Calculated properties

[PET-OMat-S (machine-learned potential)] Sn4SSeTe2 in R3m: volume of the conventional unit cell (hexagonal axes) = 711.3 Å³, number of atoms in the cell = 24, volume per atom = 29.64 Å³
[HSE06] Pt2SnGeSe2 in P2_1: conventional cell volume = 233.9 Å³, number of formula units Z = 2
[PET-OMat-S (machine-learned potential)] Cd2Mg2STe3 in Cm: volume of the conventional unit cell = 519.2 Å³, number of atoms in the cell = 16
[SevenNet-l3i5 (machine-learned potential)] CeAu4Si2 in Cmmm: conventional cell volume (14 atoms) = 265.8 Å³
[r2SCAN] Nb2Au in P4/nmm: unit cell volume (6 atoms) = 106.9 Å³
[r2SCAN+U+rVV10] PbCu2O4 in I41/a: unit cell volume (Z = 4) = 301.6 Å³
[BLYP] Li2VF6 in P-31m: unit cell volume (9 atoms) = 97.24 Å³
[OFR2] KNaLiAu3P2 in R3m: volume of the conventional unit cell (hexagonal axes, Z = 3) = 520.2 Å³
[r2SCAN] chalcopyrite AgGaSe2: unit-cell volume = 399.1 Å³, number of formula units Z = 4
[r2SCAN] MnIr in Pmma (remark: not the ground state; doubtful): volume of the unit cell = 49.35 Å³, number of atoms in the cell = 4
[PBEsol] CoPd2RuGe8 in C2: unit cell volume = 382.4 Å³, number of formula units Z = 2
[r2SCAN] CsYCdSe3 in Cmcm: conventional cell volume = 770.4 Å³, number of formula units Z = 4